Computed values

Within r2SCAN+rVV10 shifted to the HSE06 gap, K2HfBr5Cl (I4mm) is found to have a static index of refraction (electronic only) of 1.86, an optical dielectric constant of 3.46, a refractive index at 589 nm of 1.91, a static electronic birefringence of 0.017, a birefringence at 589 nm of 0.021 and an Abbe number of 22.
Within r2SCAN with spin–orbit coupling, HfY3Na3Se8 (No. 166) is found to have a split-off energy Δso of 0.44 eV, a magnitude of the valence-band spin splitting of 0.00 meV, a VB spin-splitting coefficient α of 0.00 eV Å, a spin-orbit split-off energy of the conduction band of 0.080 eV and a conduction-band spin splitting of 0.00 meV.